Calculated properties

We ran PET-OMAD-S (machine-learned potential) on rhombohedral ordered Ge0.25Si0.75 [R3m] and found that its unit cell volume (hexagonal axes, 24 atoms) is 494.4 Å³. We ran HSE06+D3 on Hg3S2F2 [I213] and found that its cell volume (28 atoms) is 530.9 Å³. We ran r2SCAN meta-GGA on hexagonal PdMgO3 [P6_322] and found that its unit cell volume is 111.5 Å³, its number of atoms in the cell is 10 and its volume per atom is 11.15 Å³. We ran r2SCAN meta-GGA on Ta4Nb4NiPd3 [I4mm] and found that its conventional cell volume is 397.7 Å³, its number of formula units Z is 2 and its volume per atom is 16.57 Å³. When hexagonal Pd2Ge [P6_3/mmc] is calculated with DFT (PBEsol), the volume of the conventional unit cell is 87.83 Å³ and the number of atoms in the cell is 6. When cubic Tc2WTi [Fm-3m] is calculated with r2SCAN meta-GGA, the unit-cell volume (Z = 4) is 238.4 Å³. When Pd8Ga2Bi [C2/m] is calculated with SevenNet-0 (machine-learned potential), the unit cell volume (22 atoms) is 358.4 Å³. We ran revPBE on hexagonal SrFI [P6_3/mmc] and found that its volume of the conventional unit cell (Z = 2) is 169.2 Å³. We ran DFT (PBE) on trigonal CuNiRu [P3m1] and found that its unit-cell volume is 37.28 Å³, its number of formula units Z is 1 and its volume per atom is 12.43 Å³. When orthorhombic AlTi2As [Imm2] is calculated with MACE-MPA-0 (machine-learned potential), the unit cell volume is 131.7 Å³ and the number of atoms in the cell is 8. We ran r2SCAN meta-GGA on monoclinic ordered AgIn0.5Ga0.5TeSe [C2] and found that its unit cell volume is 469.1 Å³ and its number of atoms in the cell is 16. When tetragonal SnMnAg2S4 [I-42m] is calculated with SevenNet-0 (machine-learned potential), the unit cell volume (Z = 2) is 385.6 Å³.